DFT results

| formula | symmetry | theory | remark | mixing enthalpy with respect to Fm-3m AgBr and Fm-3m CuBr [meV per atom] |
|---|---|---|---|---|
| Ag3CuBr4 | Pm-3m | BLYP | doubtful: it includes the strain energy of another functional's geometry | 21.46 |